Computed values

| Formula | Symmetry | Method | Result |
|---|---|---|---|
| Li3NbS2Se2 | Cmm2 | GGA-PBEsol | CBM effective mass 1.70 m₀ |
| MgSrGe | P-62m | r²SCAN | average volume of strontium atoms by Bader partitioning 20.3 Å^3; average volume of magnesium atoms by Bader partitioning 9.8 Å^3; average volume of germanium atoms by Bader partitioning 47.5 Å^3 |